Computed values

In4GaSn (C2/m)
functional: r²SCAN
volume-normalised absorption cross-section of a small spherical particle in water over 400–700 nm: 6.2 μm²/μm³
volume-normalised absorption cross-section of a small spherical particle in water over 700–1350 nm: 1.9 μm²/μm³

orthorhombic CsAgCl2, excess electron self-trapped as a small polaron
functional: r2SCAN+rVV10
remark: no self-trapped carrier was found
self-trapping energy: 0.00 eV

Pb(NH3)2F2 (C2/m)
functional: r2SCAN+rVV10
formation enthalpy: -0.94 eV per atom

ThSiTe (I4/mmm)
functional: r2SCAN+rVV10
K0: 81 GPa